Calculated properties

With r²SCAN, we obtain for WN$_2$ (space group Fd$\bar{3}$m) a highest phonon frequency of 1251 cm-1, a mean phonon frequency of 399 cm-1, a Debye temperature of the mean phonon frequency of 766 K, a widest phonon gap of 267 cm-1, a zero point energy of 74.3 meV/atom and an isochoric specific heat at 298 K of 0.261 J/(g K).
With OFR2, we obtain for LiFeZr2O6 (space group R3) a largest spin moment on one atom of 3.998 μB.
With r2SCAN+rVV10 with HSE06 band edges, we obtain for selenium replacing sulfur in AsS (space group Pbcn) (Wyckoff 8d, x = 0.12, y = 0.07, z = 0.67, optimal growth conditions for forming this defect) a formation energy with Fermi level in mid gap of -0.01 eV.
Calculations on MgMo$_3$S$_4$ (space group P$\bar{1}$) with r2SCAN+rVV10 yield a bulk modulus of 98 GPa.
Calculations on BaTiTe$_3$ (space group P6$_3$/mmc) with r2SCAN+rVV10 yield a field gradient Vzz (Ba) of 2.22 ×10²¹ V/m², a field gradient's asymmetry (Ba) of 0.00, a quadrupole coupling size (Ba) of 12.7 MHz, a highest NQR line (Ba) of 6.33 MHz, a field gradient Vzz (Ti) of -2.86 ×10²¹ V/m² and a field gradient's asymmetry (Ti) of 0.00.
With PET-OMAD-S (machine-learned potential), we obtain for Sr$_2$PdTeO$_6$ (space group C2/m) a bulk modulus of 112 GPa.
Calculations on BaMg9Pt2 (space group I41/amd) with r²SCAN yield an energy of formation of -0.4 eV per atom.
Calculations on CsKTl$_2$Cl$_4$ (space group P2/m) with HSE yield a theoretical band gap of 4.1 eV.
Calculations on α-GeS with BEEF-vdW yield a lowest optical phonon at the zone centre (negative if imaginary) of 43.11 cm⁻¹.
Experiment gives CrPt3 (Pm-3m) an ordered moment of 2.22 μB (for Cr, 300 K, ordered alloy). With N12, we obtain for L12 CrPt$_3$ (space group Pm$\bar{3}$m) a density of states within about 0.4 eV of the Fermi level of 1.155 states/eV per atom, a spin polarisation near the Fermi level of 58.52 % and a largest spin moment on one atom of 2.597 μB.
With r²SCAN, we obtain for Cu$_2$NiSiSe$_4$ (space group Fmm2) a band centre from the Fermi level (filled shells, Se 4p) of -4.06 eV.
Calculations on a nanosheet of SnS$_2$ (biaxial strain ε$_∥$ = +2%) with SCAN yield an ionization potential of 7.3 eV.
With SevenNet-0 (machine-learned potential), we obtain for ordered V$_3$Sn$_{0.5}$Si$_{0.5}$ (space group Pm$\bar{3}$) a bulk modulus of 165 GPa.
Calculations on Mn$_2$Pd$_3$Ag$_5$Au (space group Cm) with PET-OMat-S (machine-learned potential) yield an energy of formation of -0.1 eV per atom.
Calculations on CuGa$_3$As$_2$Se$_2$ (space group P$\bar{4}$m2) (600 K) with r²SCAN yield a lattice thermal conductivity within one 100 nm grain (a) of 3.3 W/(m K), a lattice thermal conductivity within one 100 nm grain (b) of 3.3 W/(m K) and a lattice thermal conductivity within one 100 nm grain (c) of 1.7 W/(m K).
With r²SCAN, we obtain for La$_8$CoNi$_2$Ru (space group P2/m) an electrons per atom (filled shells, Ni 3d) of 8.8, a band centre from the Fermi level (filled shells, Ni 3d) of -2.28 eV, an electrons per atom (filled shells, Ru 4d) of 7.4 and a band centre from the Fermi level (filled shells, Ru 4d) of -2.16 eV.
With HSE, we obtain for Li$_3$Y$_2$MnS$_6$ (space group P$\bar{1}$) a theoretical least direct gap of 1.01 eV.
Calculations on La$_2$OsAgC (space group P4/mmm) with r²SCAN yield a states at Fermi level with spin-orbit coupling of 0.48 per eV per atom.
Calculations on LaHfP$_2$ (space group R$\bar{3}$m) with r²SCAN yield a lattice constant a of 3.918 Å and a lattice constant c of 19.82 Å.
With DFT-LDA, we obtain for CsInHgSe$_2$ (space group Cmme) a density of states within about 0.2 eV of the Fermi level of 0.141 states/eV per atom.
Calculations on SbB$_3$N$_4$ (space group Cm) (at the lattice parameters of AlB$_3$N$_4$) with rev-vdW-DF2 yield a mean distance to the nearest neighbour of 1.509 Å and a mean distance from the Sb site to its 4 nearest neighbours of 2.127 Å.
Calculations on C10H12N2O4Zn (space group P2/c) with r2SCAN+rVV10 yield an energy above hull of 122 meV/atom, a cohesive energy of 4.84 eV/atom and a density of 1.91 g/cm³.
With r²SCAN, we obtain for SrGa2As2O7 (space group R32) a bulk modulus of 68 GPa.
Calculations on a (210) slab of cubic SrRuO$_3$ (space group Pm$\bar{3}$m) (terminated by SrO over RuO$_2$ and, on the other side, terminated by RuO$_2$ over SrO) with r²SCAN yield a mean surface energy of 1.33 J/m² and a mean tensile surface stress averaged over directions of -0.2 N/m.
Calculations on Na$_6$MnF$_{12}$ (space group P$\bar{1}$) with r2SCAN+U shifted to the HSE06 gap yield a theoretical onset above band gap of 0.01 eV, an onset of direct absorption at 10 per μm of 2.40 eV, a direct absorption at 589 nm of 0.00 per μm and an efficiency of an ideal solar cell 0.5 μm thick by direct absorption of 15.3 %.
With r²SCAN, we obtain for La$_8$Rh$_3$Au$_3$N (space group R$\bar{3}$m) an elastic constant (C11) of 85.6 GPa, an elastic constant (C12) of 49.9 GPa, an elastic constant (C13) of 46.7 GPa, an elastic constant (C33) of 84.3 GPa, an elastic constant (C44) of 22.8 GPa and an elastic constant (C14) of -4.7 GPa.
With r2SCAN+rVV10 with HSE06 band edges, we obtain for Fm-3m NaI(100) on P42/mnm TiO2(100) a valence offset (film less substrate) of 1.78 eV and a conduction offset (film less substrate) of 2.87 eV.
With r²SCAN, we obtain for Fe$_2$Ge (space group I4/mmm) a nearest neighbours (Fe–Fe) of 2.54 Å and a nearest neighbours (Fe–Ge) of 2.56 Å.
Calculations on WRuIr$_6$ (space group P4/mmm) with r²SCAN yield an interband ε2 (3 eV) of 26 and an interband ε2 (5 eV) of 10.
With r²SCAN, we obtain for Sc4In3Sn (space group Pmm2) a states at the Fermi level per eV per atom of its element (Sc 3d) of 1.27, a states at the Fermi level per eV per atom of its element (In 5s) of 0.014, a states at the Fermi level per eV per atom of its element (In 5p) of 0.38, a states at the Fermi level per eV per atom of its element (Sn 5s) of 0.010 and a states at the Fermi level per eV per atom of its element (Sn 5p) of 0.23.
With G0W0+BSE, we obtain for RbKCaH4 (space group I4mm) a binding energy of the lowest direct exciton of 1.248 eV, an energy of the lowest bright exciton of 5.254 eV and a refractive index at 589 nm with excitons of 1.691.
Calculations on Y$_4$AsN$_3$ (space group Pm$\bar{3}$m) with GGA-PBEsol yield an energy of formation of -1.4 eV per atom.